Crystal; Symmetry; Case; Functional; Remark; Result
LaCrO₄F; C2/m, No. 12; -; r²SCAN; -; "mean phonon frequency (La) 133 cm-1; mean phonon frequency (Cr) 455 cm-1; mean phonon frequency (O) 420 cm-1; mean phonon frequency (F) 237 cm-1"
Cu₂Fe₅(PO₄)₆; P-1, No. 2; -; HSE; -; calculated band gap 1.61 eV
AgIn₅Se₄S₄; P-42m, No. 111; at 300 K; r2SCAN+rVV10; -; "lattice thermal conductivity (a) 2.2 W/(m K); lattice thermal conductivity (b) 2.2 W/(m K); lattice thermal conductivity (c) 0.93 W/(m K)"
chalcopyrite BeGeP₂; -; beryllium antisite on the germanium site, in the growth that favours it most; r2SCAN with HSE06 band edges; further charges may be stable; "formation energy with Fermi level at valence band top (charge -1) 2.20 eV; formation energy with Fermi level at valence band top (charge -2) 2.46 eV"
La3Au3Bi4; I-43d; -; r2SCAN + spin-orbit coupling; The undoped crystal's own electrons and holes change the coefficient by 10 μV/K or more up to 10¹⁸ per cm³ at 300 K, up to 10²⁰ at 600 K and up to 10²⁰ at 900 K, and the second set's often at heavier doping and lower temperature too. Those values, of which some even have their sign reversed, hang on the gap, and on giving electrons and holes the same relaxation time. r2SCAN usually makes a gap too narrow. HSE06 gives these bands a gap of 0.49 eV; "undoped Seebeck coefficient (300 K) -475 μV/K; undoped Seebeck coefficient (600 K) -269 μV/K; undoped Seebeck coefficient (900 K) -186 μV/K"
orthorhombic ruthenium sesquisilicide; -; -; r²SCAN; -; mean longitudinal polar phonon 37 meV
YbNi2P2; I4/mmm; -; r²SCAN; -; "permittivity at 633 nm (ε1) 0.05; permittivity at 633 nm (ε2) 15"
CSe₂ (carbon diselenide); P4₂/mnm, No. 136; at 3 GPa; r2SCAN+D4; -; electron effective mass 0.65 electron masses
KMnO4; Pnma; electrons; HSE06 + spin-orbit coupling; The electrons are so heavy that they may hop rather than move in bands, which the calculation assumes; "Seebeck coefficient at 600 K (doping 1e+18 per cm³) -824 μV/K; Seebeck coefficient at 600 K (doping 1e+19 per cm³) -626 μV/K; Seebeck coefficient at 600 K (doping 1e+20 per cm³) -427 μV/K; Seebeck coefficient at 600 K (doping 1e+21 per cm³) -229 μV/K"
1L-MoTe₂/1L-phosphorene; -; -; r2SCAN+rVV10 with HSE06 band edges; this method failed a lab check: barrier for holes; hole barrier from the lower sheet into the upper -0.234 eV
cesium silver palladium chloride Cs₂AgPdCl₅; P4/mmm, No. 123; -; r2SCAN+rVV10 shifted to the HSE06 gap; -; "calculated onset above band gap 0.68 eV; onset of direct absorption at 10 per μm 2.43 eV; direct absorption at 589 nm 0.00 per μm; efficiency of an ideal solar cell 0.5 μm thick by direct absorption 11.9 %"
TeO₂ (tellurium dioxide); P-1, No. 2; mobile holes (h⁺); HSE06 + spin-orbit coupling; -; "highest power factor over relaxation time (300 K) 17 ×10¹⁰ W/(m K² s); highest power factor over relaxation time (600 K) 21 ×10¹⁰ W/(m K² s); highest power factor over relaxation time (900 K) 21 ×10¹⁰ W/(m K² s)"
Tl6Se2S; C2/m; -; r2SCAN+rVV10; -; "hole density of states mass 0.74 m_e; effective density of valence states at 300 K 1.6e+19 per cm³; distance to the next valence band 0.22 eV"
AgAu₅Zn₃ intermetallic; P6₃/mcm, No. 193; -; r²SCAN; -; "plasma frequency 7.79 eV; rms Fermi velocity 11.9 ×10⁵ m/s; resistivity times mean free path 10.1 ×10⁻¹⁶ Ω m²; lowest plasma frequency 7.24 eV; highest plasma frequency 8.05 eV; resistivity times mean free path along best axis 9.89 ×10⁻¹⁶ Ω m²"
P63mc BeO(10-10) on R-3m RbYS2(10-14); -; -; r2SCAN+rVV10; -; "work of separation 1.04 J/m²; shortest distance across 2.28 Å; interface dipole 0.738 eV"
monolayer Sb2Te3 on Ru(0001); -; -; r2SCAN+rVV10; the sheet didn't stay whole; "unrelaxed work of separation 2.10 J/m²; spacing 2.30 Å; work function of the contact 4.97 eV; change of vacuum level on adding the sheet -0.578 eV"